Calculated properties

r²SCAN + spin-orbit coupling run on MnTeO3 (manganese tellurite) (Pnma, orthorhombic) finished: magnetocrystalline anisotropy energy per unit volume = 0.15 MJ/m³, magnetocrystalline anisotropy energy = 0.060 meV per magnetic atom
r²SCAN with HSE06 band edges run on Pb/BP(001) contact (remark: this method failed a lab check: a barrier's change between two contacts on one III–V crystal; this method failed a lab check: a barrier's change between two nitrides or other such compounds on Si or Ge) finished: Schottky barrier Φn = 1.13 eV, Schottky barrier Φp = 0.82 eV
r²SCAN+rVV10 run on amorphous Si56H44 at 1.948 g/cm³ (remark: a learned potential made the glass) finished: E = 67.351 GPa, mean coordination = 3.986, mean bond length ⟨d⟩ = 2.327 Å, energy of formation ΔEf = 0.185 eV atom⁻¹, P = 3.186 GPa
r²SCAN run on LiHgN (F-43m, cubic) finished: formation energy = 0.34 eV atom⁻¹
r²SCAN+rVV10 run on Cs2KSn2Br7 (I4/mmm, tetragonal) finished: electric field gradient Vzz at Cs = -3.01 ×10²¹ V/m², ηQ(Cs) = 0.00, magnitude of the Cs quadrupole coupling constant = 0.250 MHz, highest Cs NQR frequency = 0.053 MHz, electric field gradient Vzz at K = 0.195 ×10²¹ V/m², ηQ(K) = 0.00
WC run on AuIn (P4/nmm) finished: computed energy gap = 0.00 eV; vs experiment: AuIn (phase not stated): band gap = 0 eV (a metal, no gap)
r²SCAN run on Ta2Nb4C3As3 (C2/c, monoclinic) finished: formation energy = -0.73 eV atom⁻¹
vdW-DF-cx run on Ti3Nb (Amm2), (010) surface, 4.7 Å film finished: work function = 2.80 eV